Simulation summary

## LuCuS2 (P3m1)
r²SCAN results
Kurtz–Perry effective second-harmonic generation coefficient dKP: 19.4 pm/V
largest second-harmonic generation d coefficient for all-parallel polarisations: 46.9 pm/V
Miller δ: 0.065 pm/V

## anti-K2NiF4-type Sr4Sb2O
r2SCAN+rVV10 results
Kurtz–Perry effective second-harmonic generation coefficient dKP: 0.00 pm/V
largest second-harmonic generation d coefficient for all-parallel polarisations: 0.00 pm/V

## Sr3CaSn4O12 (Pm)
r²SCAN results
Kurtz–Perry effective second-harmonic generation coefficient dKP: 0.36 pm/V
largest second-harmonic generation d coefficient for all-parallel polarisations: 0.51 pm/V
Miller δ: 0.014 pm/V

## Sr2TaN3 (Cmc21)
r²SCAN results
Kurtz–Perry effective second-harmonic generation coefficient dKP: 5.16 pm/V
largest second-harmonic generation d coefficient for all-parallel polarisations: 11.1 pm/V
Miller δ: 0.089 pm/V